{"formula": "cubic calcium disilicide", "sg": "P4332", "xc": "HISS", "cell volume [Å³]": 256.4, "number of atoms in the cell": 12}
{"formula": "La3Ag2NiGaSn2", "sg": "Amm2", "xc": "hybrid DFT (HSE06)", "unit-cell volume (Z = 2) [Å³]": 433.1}
{"formula": "rhombohedral Ga6YLa2", "sg": "R-3m", "xc": "DFT (r2SCAN)", "unit cell volume (hexagonal axes, Z = 3) [Å³]": 618.7}
{"formula": "cubic tantalum", "sg": "Im-3m", "xc": "DFT (r2SCAN)", "volume of the conventional unit cell (2 atoms) [Å³]": 36.20}
{"formula": "monoclinic InHgRbCl4", "sg": "P21/m", "xc": "r2SCAN+rVV10", "unit cell volume [Å³]": 441.8, "number of atoms in the cell": 14}
{"formula": "HfTiN", "sg": "Cmmm", "xc": "PET-OMat-S (machine-learned potential)", "cell volume (Z = 4) [Å³]": 167.4}
{"formula": "tetragonal Pd4Nb5P4", "sg": "I4/m", "xc": "DFT (r2SCAN)", "unit cell volume [Å³]": 390.5, "number of formula units Z": 2}
{"formula": "triclinic SiGe3N4O2", "sg": "P1", "xc": "DFT-PBE", "unit cell volume [Å³]": 137.1, "number of formula units Z": 1}
{"formula": "trigonal ZrHf2C3", "sg": "P-3m1", "xc": "MACE-MPA-0 (machine-learned potential)", "unit cell volume [Å³]": 76.77, "number of atoms in the cell": 6}
{"formula": "tetragonal TaAgN2", "sg": "I-42d", "xc": "DFT (r2SCAN)", "volume of the unit cell (Z = 4) [Å³]": 238.1}
{"formula": "tetragonal tritin tetroxide", "sg": "P42/mbc", "xc": "hybrid DFT (HSE06)", "cell volume [Å³]": 470.1, "number of formula units Z": 4}
{"formula": "trigonal B8P3As2Sb3", "sg": "P3m1", "xc": "DFT-PBE", "cell volume V (Z = 1) [Å³]": 235.8}
{"formula": "MgCdTe2", "sg": "P-4m2", "xc": "r2SCAN+rVV10", "volume of the unit cell [Å³]": 135.9, "number of formula units Z": 1}
{"formula": "tetragonal MnHgS2", "sg": "P-4m2", "xc": "r2SCAN+rVV10", "cell volume [Å³]": 92.72, "number of atoms in the cell": 4}
{"formula": "cubic TiGaO3", "sg": "Pm-3m", "xc": "revPBE", "volume of the unit cell (Z = 1) [Å³]": 59.12}
{"formula": "monoclinic CrKAs2S7", "sg": "C2", "xc": "DFT-PBEsol", "cell volume V [Å³]": 544.5, "number of atoms in the cell": 22}